DFT results

Task: estimate the r2SCAN+rVV10 result for Se2O5 (diselenium pentoxide) (space group P21/c).
Answer: rate of change of the band gap with pressure -36.4 meV/GPa, calculated volumetric deformation potential of the energy gap 0.78 eV, calculated slope of the minimum direct gap vs. ln(V/V0) 0.79 eV and hydrostatic bulk modulus 21.4 GPa

Q: What does r2SCAN give for KCuThS3 (space group Cmcm)?
A: The rate of change of the band gap with pressure is -20.2 meV/GPa, the calculated volumetric deformation potential of the energy gap is 0.61 eV, the calculated slope of the minimum direct gap vs. ln(V/V0) is 0.43 eV and the hydrostatic bulk modulus is 30.4 GPa.

Task: estimate the r2SCAN result for Zn(N3)2 (zinc diazide) (space group C2).
Answer: rate of change of the band gap with pressure -125 meV/GPa, calculated volumetric deformation potential of the energy gap 2.53 eV, calculated slope of the minimum direct gap vs. ln(V/V0) 2.73 eV and hydrostatic bulk modulus 20.3 GPa

Task: estimate the r2SCAN result for Ba3CrO6 (space group Cmc21).
Answer: rate of change of the band gap with pressure -56.6 meV/GPa, calculated volumetric deformation potential of the energy gap 2.05 eV, calculated slope of the minimum direct gap vs. ln(V/V0) 2.02 eV and hydrostatic bulk modulus 36.2 GPa

Task: estimate the r2SCAN result for BaAgF4 (space group I4/mcm).
Answer: rate of change of the band gap with pressure 4.5 meV/GPa, calculated volumetric deformation potential of the energy gap -0.25 eV, calculated slope of the minimum direct gap vs. ln(V/V0) -0.31 eV, logarithmic volume derivative of the magnetic moment 0.07 and hydrostatic bulk modulus 54.8 GPa

Q: What does r2SCAN+U give for SrV4O10 (space group Cm)?
A: The rate of change of the band gap with pressure is -27.6 meV/GPa, the calculated volumetric deformation potential of the energy gap is 2.50 eV, the calculated slope of the minimum direct gap vs. ln(V/V0) is 0.98 eV, the logarithmic volume derivative of the magnetic moment is 0.21 and the hydrostatic bulk modulus is 90.6 GPa.

Q: What does r2SCAN+rVV10 give for CdZnTe2 (space group P3m1)?
A: The rate of change of the band gap with pressure is 65.8 meV/GPa, the calculated volumetric deformation potential of the energy gap is -3.01 eV, the calculated slope of the minimum direct gap vs. ln(V/V0) is -3.01 eV and the hydrostatic bulk modulus is 45.7 GPa.

Q: What does r2SCAN give for Sr3La4O9 (space group R3)?
A: The rate of change of the band gap with pressure is 21.5 meV/GPa, the calculated volumetric deformation potential of the energy gap is -2.08 eV, the calculated slope of the minimum direct gap vs. ln(V/V0) is -2.08 eV and the hydrostatic bulk modulus is 97.0 GPa.

Q: What does r2SCAN give for K2ZnGe2O6 (space group C2221)?
A: The rate of change of the band gap with pressure is 59.1 meV/GPa, the calculated volumetric deformation potential of the energy gap is -2.71 eV, the calculated slope of the minimum direct gap vs. ln(V/V0) is -2.71 eV and the hydrostatic bulk modulus is 45.9 GPa.

Task: estimate the r2SCAN result for Bi2Cu2HfO4S2 (space group I4/mmm).
Answer: rate of change of the band gap with pressure 31.2 meV/GPa, calculated volumetric deformation potential of the energy gap -3.77 eV, calculated slope of the minimum direct gap vs. ln(V/V0) -6.10 eV and hydrostatic bulk modulus 121 GPa

Task: estimate the r2SCAN result for EuCuSeF (space group P4/nmm).
Answer: rate of change of the band gap with pressure 38.4 meV/GPa, calculated volumetric deformation potential of the energy gap -2.62 eV, calculated slope of the minimum direct gap vs. ln(V/V0) -2.62 eV, logarithmic volume derivative of the magnetic moment 0.02 and hydrostatic bulk modulus 68.2 GPa

Task: estimate the r2SCAN+rVV10 result for Er7IrI12 (space group R-3) (remark: 4f levels left out).
Answer: rate of change of the band gap with pressure -134 meV/GPa, calculated volumetric deformation potential of the energy gap 3.02 eV, calculated slope of the minimum direct gap vs. ln(V/V0) 2.94 eV and hydrostatic bulk modulus 22.5 GPa

Q: What does r2SCAN give for KCu2H3Se2O10 (space group C2/m)?
A: The rate of change of the band gap with pressure is -14.4 meV/GPa, the calculated volumetric deformation potential of the energy gap is 0.74 eV, the calculated slope of the minimum direct gap vs. ln(V/V0) is 0.63 eV, the logarithmic volume derivative of the magnetic moment is 0.00 and the hydrostatic bulk modulus is 51.3 GPa.

Q: What does r2SCAN give for BaPb(BO3)2 (space group R-3)?
A: The rate of change of the band gap with pressure is 67.8 meV/GPa, the calculated volumetric deformation potential of the energy gap is -6.21 eV, the calculated slope of the minimum direct gap vs. ln(V/V0) is -5.84 eV and the hydrostatic bulk modulus is 91.6 GPa.

Q: What does r2SCAN+U give for NiRuF6 (space group R-3)?
A: The rate of change of the band gap with pressure is -5.1 meV/GPa, the calculated volumetric deformation potential of the energy gap is 0.19 eV, the calculated slope of the minimum direct gap vs. ln(V/V0) is 0.07 eV, the logarithmic volume derivative of the magnetic moment is 0.06 and the hydrostatic bulk modulus is 38.3 GPa.

Task: estimate the r2SCAN+rVV10 result for C24H20BRb (RbBPh4) (space group I-42m).
Answer: rate of change of the band gap with pressure -129 meV/GPa, calculated volumetric deformation potential of the energy gap 1.25 eV, calculated slope of the minimum direct gap vs. ln(V/V0) 0.79 eV and hydrostatic bulk modulus 9.7 GPa